First-principles data

When cubic Zn2Ca6N (#225) is calculated with r2SCAN meta-GGA, the net magnetization is 0.040 T and the spin polarization P at the Fermi energy is 9 %.
We ran r2SCAN+U on orthorhombic Cr2BiCaO6 (#31) and found that its net magnetization is 0.53 T and its spin polarization P at the Fermi energy is 100 %.
When Sr8In2Ga (C2/m) is calculated with r2SCAN meta-GGA, the net magnetization is 0.026 T and the spin polarization P at the Fermi energy is 94 %.
We ran r2SCAN+rVV10 on hexagonal InV3Sb5 (#191) and found that its net magnetization is 0.026 T and its spin polarization P at the Fermi energy is 21 %.
We ran r2SCAN meta-GGA on PbYbF7 (P21) and found that its net magnetization is 0.086 T.
When tetragonal MgY2Ca (#99) is calculated with r2SCAN meta-GGA, the net magnetization is 0.11 T and the spin polarization P at the Fermi energy is -23 %.
We ran r2SCAN meta-GGA on AgCuPdO4 (Imma) and found that its net magnetization is 0.007 T and its spin polarization P at the Fermi energy is 60 %.
We ran r2SCAN+U on triclinic MoV2SiO6 (#1) and found that its net magnetization is 0.23 T.
When Ca12Pd6Sn (Im-3) is calculated with r2SCAN meta-GGA, the net magnetization is 0.028 T and the spin polarization P at the Fermi energy is -22 %.
When rhombohedral BaScB2O6 (#148) is calculated with r2SCAN meta-GGA, the net magnetization is 0.089 T and the spin polarization P at the Fermi energy is -100 %.
When tetragonal CuPdNi2N (#123) is calculated with r2SCAN meta-GGA, the net magnetization is 0.21 T and the spin polarization P at the Fermi energy is -50 %.
We ran r2SCAN+U on cubic Co4Cu3AgO12 (#204) and found that its net magnetization is 0.13 T and its spin polarization P at the Fermi energy is -96 %.